We ran r²SCAN+rVV10 on PbIn₂S₄ (Pnma) and found that its unit cell volume (Z = 4) is 621.6 Å³ and its volume per atom is 22.20 Å³.
We ran r²SCAN on Ra₂SrNpO₆ (P2₁/c) and found that its unit cell volume (20 atoms) is 356.2 Å³.
When Hg₃BeS₄ (I4̄2m) is calculated with r²SCAN, the unit cell volume (Z = 2) is 358.7 Å³ and the volume per atom is 22.42 Å³.
We ran HSE on FeAu₄Cu₃ (Pmmm) (remark: doubtful: it relaxed to a cell whose proportions differ from the given one's by over 8%) and found that its unit cell volume (Z = 1) is 120.8 Å³.
When Ce₂OsIr₃ (R3̄m) is calculated with r²SCAN, the unit cell volume (hexagonal axes) is 328.0 Å³ and the number of atoms in the cell is 18.
We ran r²SCAN on cubic KZnF₃ and found that its unit cell volume (5 atoms) is 66.25 Å³.
When kesterite-type Cu₂ZnSnS₄ is calculated with r²SCAN, the unit cell volume is 317.0 Å³ and the number of formula units Z is 2.
We ran r²SCAN on Ca₂La₂Y₃ (Cmmm) and found that its unit cell volume (14 atoms) is 513.1 Å³ and its volume per atom is 36.65 Å³.
When Cs₄Ca₃InBr₁₂ (Im3̄m) is calculated with r²SCAN+rVV10, the unit cell volume is 1455 Å³, the number of formula units Z is 2 and the volume per atom is 36.37 Å³.
When TiTaNb₂N₄ (P3m1) is calculated with r²SCAN, the unit cell volume is 82.88 Å³ and the number of atoms in the cell is 8.
When LiSbTe₂ (P4/mmm) is calculated with GGA-PBEsol, the unit cell volume is 109.4 Å³ and the number of atoms in the cell is 4.
When In₃AlN₂P₂ (Pmm2) is calculated with r²SCAN, the unit cell volume is 149.5 Å³ and the number of formula units Z is 1.
We ran MACE-MPA-0+D3(BJ) (machine-learned potential) on Cs₂GeI₆ (Fm3̄m) and found that its unit cell volume is 1495 Å³ and its number of atoms in the cell is 36.
We ran DFT-LDA on bcc Ba and found that its unit cell volume is 101.1 Å³ and its number of atoms in the cell is 2.
We ran HSE on hexagonal Mn₃Sn and found that its unit cell volume (8 atoms) is 147.1 Å³.
When Ni2SiO4 (Fd-3m) is calculated with HSE, the unit cell volume is 520.8 Å³ and the number of formula units Z is 8.
When CrTiGeO₆ (P4₂nm) is calculated with r²SCAN+U, the unit cell volume is 175.7 Å³, the number of atoms in the cell is 18 and the volume per atom is 9.760 Å³.
When Ti₃Ni₂Pd₂Sb₄ (Pm) is calculated with r²SCAN, the unit cell volume (11 atoms) is 202.2 Å³.
When ZrPt₂Ga (P6₃/mmc) is calculated with GGA-PBEsol, the unit cell volume (Z = 2) is 135.5 Å³.
When Sb2TeI (R-3m) is calculated with r²SCAN+rVV10, the unit cell volume (hexagonal axes) is 862.1 Å³ and the number of atoms in the cell is 24.
When NaN₃ (I4/mcm) is calculated with PET-MAD-S 1.6 (machine-learned potential), the unit cell volume is 200.1 Å³, the number of formula units Z is 4 and the volume per atom is 12.50 Å³.
We ran PET-MAD-S 1.6+D3(BJ) (machine-learned potential) on ordered Cd₀.₇₅Hg₀.₂₅Se₀.₅S₀.₅ (Pm) and found that its unit cell volume is 214.6 Å³ and its number of atoms in the cell is 8.
We ran GGA-PBEsol on Fe4GaSn2Ge (I4mm) and found that its unit cell volume (32 atoms) is 419.1 Å³.
When CaCd₂As₂ (P3̄m1) is calculated with r²SCAN, the unit cell volume is 121.4 Å³ and the number of atoms in the cell is 5.
We ran r²SCAN+U on LiPdCrO₄ (Imma) and found that its unit cell volume (Z = 4) is 294.8 Å³.
When Lu3Se2SF3 (R32) is calculated with PET-MAD-S 1.6+D3(BJ) (machine-learned potential), the unit cell volume (hexagonal axes) is 450.4 Å³ and the number of formula units Z is 3.
When Li₂AlF₅ (Immm) is calculated with r²SCAN, the unit cell volume is 175.0 Å³ and the number of formula units Z is 2.
When YbPO₄ (I4₁/amd) is calculated with optB88-vdW, the unit cell volume (24 atoms) is 286.1 Å³.
When Sc₆Pd₅Ga (Cmmm) is calculated with r²SCAN, the unit cell volume is 433.0 Å³ and the number of formula units Z is 2.
When In4NAs3 (Pmm2) is calculated with r²SCAN, the unit cell volume (Z = 1) is 197.1 Å³ and the volume per atom is 24.64 Å³.
We ran DFT-LDA on BaSr2Zn3O6 (C2) and found that its unit cell volume (24 atoms) is 357.7 Å³ and its volume per atom is 14.91 Å³.
We ran r²SCAN on TaTiC (Cm) and found that its unit cell volume is 241.5 Å³ and its number of formula units Z is 6.